{"compound": "Ta-Nb-Mo-Cr compound TaNbMoCr", "space_group": "F-43m, cubic", "method": "r2SCAN meta-GGA", "3d-projected electron count per Cr site in the occupied bands": 5.1, "DOS-weighted average of E − EF over occupied Cr 3d states [eV]": -1.55}
{"compound": "La2Cu3Zn6", "space_group": "P-62m", "method": "r2SCAN meta-GGA", "3d-projected electron count per Zn site in the occupied bands": 10, "DOS-weighted average of E − EF over occupied Zn 3d states [eV]": -7.40}
{"compound": "Rb2Pt(H2O2)(CN)4", "space_group": "C2/c, monoclinic", "method": "r2SCAN meta-GGA", "4p-projected electron count per Rb site in the occupied bands": 6.0, "centre of gravity of the occupied Rb 4p states with respect to the top of the valence band [eV]": -10.06, "5d-projected electron count per Pt site in the occupied bands": 8.5, "centre of gravity of the occupied Pt 5d states with respect to the top of the valence band [eV]": -3.53, "2p-projected electron count per C site in the occupied bands": 2.5, "centre of gravity of the occupied C 2p states with respect to the top of the valence band [eV]": -4.50}
{"compound": "Zr5Si4", "space_group": "P63/mcm", "method": "r2SCAN meta-GGA", "4d-projected electron count per Zr site in the occupied bands": 3.2, "DOS-weighted average of E − EF over occupied Zr 4d states [eV]": -1.98, "3p-projected electron count per Si site in the occupied bands": 2.9, "DOS-weighted average of E − EF over occupied Si 3p states [eV]": -2.68}
{"compound": "cesium gold chloride (Cs8AuCl3)", "space_group": "C2/m, monoclinic", "method": "r2SCAN+rVV10", "5p-projected electron count per Cs site in the occupied bands": 6.0, "DOS-weighted average of E − EF over occupied Cs 5p states [eV]": -11.08, "5d-projected electron count per Au site in the occupied bands": 9.9, "DOS-weighted average of E − EF over occupied Au 5d states [eV]": -4.53, "3p-projected electron count per Cl site in the occupied bands": 5.8, "DOS-weighted average of E − EF over occupied Cl 3p states [eV]": -5.41}
{"compound": "Y3Pd4In4", "space_group": "Immm", "method": "r2SCAN meta-GGA", "4d-projected electron count per Y site in the occupied bands": 1.9, "DOS-weighted average of E − EF over occupied Y 4d states [eV]": -2.31, "4d-projected electron count per Pd site in the occupied bands": 9.3, "DOS-weighted average of E − EF over occupied Pd 4d states [eV]": -3.36, "5s-projected electron count per In site in the occupied bands": 1.1, "DOS-weighted average of E − EF over occupied In 5s states [eV]": -5.94}
{"compound": "PbBi2O6", "space_group": "P42/mnm", "method": "r2SCAN meta-GGA", "6p-projected electron count per Bi site in the occupied bands": 1.2, "DOS-weighted average of E − EF over occupied Bi 6p states [eV]": -4.92, "2p-projected electron count per O site in the occupied bands": 4.9, "DOS-weighted average of E − EF over occupied O 2p states [eV]": -3.41}
{"compound": "Pd2VTe6", "space_group": "Pnnm", "method": "r2SCAN+rVV10", "4d-projected electron count per Pd site in the occupied bands": 9.2, "DOS-weighted average of E − EF over occupied Pd 4d states [eV]": -3.61, "3d-projected electron count per V site in the occupied bands": 3.9, "DOS-weighted average of E − EF over occupied V 3d states [eV]": -1.48, "5s-projected electron count per Te site in the occupied bands": 1.9, "DOS-weighted average of E − EF over occupied Te 5s states [eV]": -11.54}
{"compound": "Ba2Be2UO6", "space_group": "R-3m", "method": "r2SCAN+U", "5p-projected electron count per Ba site in the occupied bands": 5.9, "centre of gravity of the occupied Ba 5p states with respect to the top of the valence band [eV]": -13.56, "6d-projected electron count per U site in the occupied bands": 1.5, "centre of gravity of the occupied U 6d states with respect to the top of the valence band [eV]": -5.22, "5f-projected electron count per U site in the occupied bands": 2.8, "centre of gravity of the occupied U 5f states with respect to the top of the valence band [eV]": -1.34}
{"compound": "BaGaSbO5", "space_group": "C2/c, monoclinic", "method": "r2SCAN meta-GGA", "5s-projected electron count per Sb site in the occupied bands": 0.7, "centre of gravity of the occupied Sb 5s states with respect to the top of the valence band [eV]": -7.98, "5p-projected electron count per Sb site in the occupied bands": 1.1, "centre of gravity of the occupied Sb 5p states with respect to the top of the valence band [eV]": -4.48, "2p-projected electron count per O site in the occupied bands": 5.1, "centre of gravity of the occupied O 2p states with respect to the top of the valence band [eV]": -1.90}
{"compound": "Li4Pu3AsS8", "space_group": "R-3m, rhombohedral", "method": "r2SCAN meta-GGA", "6d-projected electron count per Pu site in the occupied bands": 2.1, "5f-projected electron count per Pu site in the occupied bands": 5.3, "centre of gravity of the occupied Pu 5f states with respect to the top of the valence band [eV]": -0.71, "4s-projected electron count per As site in the occupied bands": 1.9, "centre of gravity of the occupied As 4s states with respect to the top of the valence band [eV]": -10.46, "4p-projected electron count per As site in the occupied bands": 2.4}
{"compound": "C14H12ClN5", "space_group": "P-1, triclinic", "method": "r2SCAN+rVV10", "2p-projected electron count per C site in the occupied bands": 2.6, "centre of gravity of the occupied C 2p states with respect to the top of the valence band [eV]": -5.30, "1s-projected electron count per H site in the occupied bands": 0.6, "centre of gravity of the occupied H 1s states with respect to the top of the valence band [eV]": -6.46, "2p-projected electron count per N site in the occupied bands": 3.6, "centre of gravity of the occupied N 2p states with respect to the top of the valence band [eV]": -4.73}
{"compound": "In3NpBr6", "space_group": "P21/c", "method": "r2SCAN+U", "4p-projected electron count per Br site in the occupied bands": 5.3, "centre of gravity of the occupied Br 4p states with respect to the top of the valence band [eV]": -2.65}
{"compound": "PdGa", "space_group": "P213", "method": "r2SCAN meta-GGA", "4d-projected electron count per Pd site in the occupied bands": 9.3, "DOS-weighted average of E − EF over occupied Pd 4d states [eV]": -3.48, "4s-projected electron count per Ga site in the occupied bands": 1.1, "DOS-weighted average of E − EF over occupied Ga 4s states [eV]": -6.78, "4p-projected electron count per Ga site in the occupied bands": 2.1, "DOS-weighted average of E − EF over occupied Ga 4p states [eV]": -3.91}
{"compound": "Sc6SiBi2", "space_group": "P-62m, hexagonal", "method": "r2SCAN meta-GGA", "6p-projected electron count per Bi site in the occupied bands": 4.0, "DOS-weighted average of E − EF over occupied Bi 6p states [eV]": -3.19}
{"compound": "Pt-In-Bi compound Pt6InBi", "space_group": "P4/mmm, tetragonal", "method": "r2SCAN meta-GGA", "5d-projected electron count per Pt site in the occupied bands": 9.0, "DOS-weighted average of E − EF over occupied Pt 5d states [eV]": -3.30, "5s-projected electron count per In site in the occupied bands": 1.2, "DOS-weighted average of E − EF over occupied In 5s states [eV]": -6.75, "5p-projected electron count per In site in the occupied bands": 2.0, "DOS-weighted average of E − EF over occupied In 5p states [eV]": -5.09}
{"compound": "V8Ga2Al", "space_group": "C2/m", "method": "r2SCAN meta-GGA", "3d-projected electron count per V site in the occupied bands": 3.9, "DOS-weighted average of E − EF over occupied V 3d states [eV]": -1.57, "4s-projected electron count per Ga site in the occupied bands": 1.2, "DOS-weighted average of E − EF over occupied Ga 4s states [eV]": -7.11, "4p-projected electron count per Ga site in the occupied bands": 2.7, "DOS-weighted average of E − EF over occupied Ga 4p states [eV]": -2.88}
{"compound": "Ti3MoGa", "space_group": "C2/m", "method": "r2SCAN meta-GGA", "4p-projected electron count per Ga site in the occupied bands": 2.6, "DOS-weighted average of E − EF over occupied Ga 4p states [eV]": -2.59}
{"compound": "Pb9(ClO4)2F16", "space_group": "R-3", "method": "r2SCAN+rVV10", "6s-projected electron count per Pb site in the occupied bands": 1.9, "centre of gravity of the occupied Pb 6s states with respect to the top of the valence band [eV]": -4.20, "6p-projected electron count per Pb site in the occupied bands": 0.7, "centre of gravity of the occupied Pb 6p states with respect to the top of the valence band [eV]": -3.17, "3p-projected electron count per Cl site in the occupied bands": 1.4, "centre of gravity of the occupied Cl 3p states with respect to the top of the valence band [eV]": -7.46}
{"compound": "calcium bismuth oxide (Ca2Bi10O17)", "space_group": "Cm, monoclinic", "method": "r2SCAN+rVV10", "6s-projected electron count per Bi site in the occupied bands": 1.7, "centre of gravity of the occupied Bi 6s states with respect to the top of the valence band [eV]": -8.41, "6p-projected electron count per Bi site in the occupied bands": 1.5, "centre of gravity of the occupied Bi 6p states with respect to the top of the valence band [eV]": -3.53, "2p-projected electron count per O site in the occupied bands": 5.0, "centre of gravity of the occupied O 2p states with respect to the top of the valence band [eV]": -2.44}
{"compound": "hafnium nickel arsenide (HfNiAs)", "space_group": "P-6m2, hexagonal", "method": "r2SCAN meta-GGA", "5d-projected electron count per Hf site in the occupied bands": 3.2, "DOS-weighted average of E − EF over occupied Hf 5d states [eV]": -3.00, "3d-projected electron count per Ni site in the occupied bands": 8.8, "DOS-weighted average of E − EF over occupied Ni 3d states [eV]": -2.45, "4s-projected electron count per As site in the occupied bands": 1.5, "DOS-weighted average of E − EF over occupied As 4s states [eV]": -12.71}
{"compound": "potassium chromium plutonium sulfide (K2Cr2PuS6)", "space_group": "C2/m, monoclinic", "method": "r2SCAN meta-GGA", "3p-projected electron count per K site in the occupied bands": 6.0, "centre of gravity of the occupied K 3p states with respect to the top of the valence band [eV]": -14.00, "3d-projected electron count per Cr site in the occupied bands": 4.7, "centre of gravity of the occupied Cr 3d states with respect to the top of the valence band [eV]": -2.22, "6d-projected electron count per Pu site in the occupied bands": 2.4, "5f-projected electron count per Pu site in the occupied bands": 5.1}
{"compound": "K4P2Se6·4H2O", "space_group": "Cmce", "method": "r2SCAN meta-GGA", "3p-projected electron count per K site in the occupied bands": 6.0, "centre of gravity of the occupied K 3p states with respect to the top of the valence band [eV]": -13.04, "1s-projected electron count per H site in the occupied bands": 0.4, "centre of gravity of the occupied H 1s states with respect to the top of the valence band [eV]": -8.06, "3p-projected electron count per P site in the occupied bands": 2.3, "centre of gravity of the occupied P 3p states with respect to the top of the valence band [eV]": -4.31}
{"compound": "zirconium gold nitride (Zr2AuN)", "space_group": "Cmcm, orthorhombic", "method": "r2SCAN meta-GGA", "4d-projected electron count per Zr site in the occupied bands": 2.8, "DOS-weighted average of E − EF over occupied Zr 4d states [eV]": -2.82, "5d-projected electron count per Au site in the occupied bands": 9.5, "DOS-weighted average of E − EF over occupied Au 5d states [eV]": -4.97, "2p-projected electron count per N site in the occupied bands": 4.1, "DOS-weighted average of E − EF over occupied N 2p states [eV]": -5.11}
{"compound": "Fe-Pd-Bi compound FePd6Bi", "space_group": "Fm-3m, cubic", "method": "r2SCAN meta-GGA", "6p-projected electron count per Bi site in the occupied bands": 2.9, "DOS-weighted average of E − EF over occupied Bi 6p states [eV]": -5.13}
{"compound": "bismuth copper fluoride (BiCuF6)", "space_group": "R-3, rhombohedral", "method": "r2SCAN+U", "6s-projected electron count per Bi site in the occupied bands": 1.8, "centre of gravity of the occupied Bi 6s states with respect to the top of the valence band [eV]": -7.15, "6p-projected electron count per Bi site in the occupied bands": 0.9, "centre of gravity of the occupied Bi 6p states with respect to the top of the valence band [eV]": -4.15, "3d-projected electron count per Cu site in the occupied bands": 8.7, "centre of gravity of the occupied Cu 3d states with respect to the top of the valence band [eV]": -5.41}
{"compound": "Sr-Cu-Ga compound SrCu5Ga7", "space_group": "Imm2, orthorhombic", "method": "r2SCAN meta-GGA", "3d-projected electron count per Cu site in the occupied bands": 9.7, "DOS-weighted average of E − EF over occupied Cu 3d states [eV]": -3.59, "4s-projected electron count per Ga site in the occupied bands": 1.2, "DOS-weighted average of E − EF over occupied Ga 4s states [eV]": -6.49, "4p-projected electron count per Ga site in the occupied bands": 2.4, "DOS-weighted average of E − EF over occupied Ga 4p states [eV]": -3.96}
{"compound": "GeP", "space_group": "R-3m", "method": "r2SCAN+rVV10", "4s-projected electron count per Ge site in the occupied bands": 1.3, "DOS-weighted average of E − EF over occupied Ge 4s states [eV]": -10.35, "4p-projected electron count per Ge site in the occupied bands": 2.5, "3p-projected electron count per P site in the occupied bands": 3.5, "DOS-weighted average of E − EF over occupied P 3p states [eV]": -4.00}
{"compound": "Y-Rh-In compound Y4Rh3In", "space_group": "P4/mmm, tetragonal", "method": "r2SCAN meta-GGA", "4d-projected electron count per Y site in the occupied bands": 2.0, "DOS-weighted average of E − EF over occupied Y 4d states [eV]": -2.33, "4d-projected electron count per Rh site in the occupied bands": 8.4, "DOS-weighted average of E − EF over occupied Rh 4d states [eV]": -2.33, "5s-projected electron count per In site in the occupied bands": 1.2, "DOS-weighted average of E − EF over occupied In 5s states [eV]": -6.06}
{"compound": "actinium platinum silicide (Ac3Pt4Si2)", "space_group": "C2/m, monoclinic", "method": "r2SCAN meta-GGA", "6d-projected electron count per Ac site in the occupied bands": 2.1, "DOS-weighted average of E − EF over occupied Ac 6d states [eV]": -3.00, "5f-projected electron count per Ac site in the occupied bands": 0.4, "DOS-weighted average of E − EF over occupied Ac 5f states [eV]": -2.85, "5d-projected electron count per Pt site in the occupied bands": 8.9, "DOS-weighted average of E − EF over occupied Pt 5d states [eV]": -3.45}
{"compound": "NbRh5Si", "space_group": "P4/mmm", "method": "r2SCAN meta-GGA", "4d-projected electron count per Nb site in the occupied bands": 4.0, "DOS-weighted average of E − EF over occupied Nb 4d states [eV]": -2.98, "4d-projected electron count per Rh site in the occupied bands": 8.2, "DOS-weighted average of E − EF over occupied Rh 4d states [eV]": -2.80, "3p-projected electron count per Si site in the occupied bands": 2.7, "DOS-weighted average of E − EF over occupied Si 3p states [eV]": -4.11}
{"compound": "Ir-Cu-Zn compound IrCu2Zn", "space_group": "P4/mmm, tetragonal", "method": "r2SCAN meta-GGA", "5d-projected electron count per Ir site in the occupied bands": 8.5, "DOS-weighted average of E − EF over occupied Ir 5d states [eV]": -2.52, "3d-projected electron count per Cu site in the occupied bands": 9.7, "DOS-weighted average of E − EF over occupied Cu 3d states [eV]": -2.81, "3d-projected electron count per Zn site in the occupied bands": 10, "DOS-weighted average of E − EF over occupied Zn 3d states [eV]": -7.28}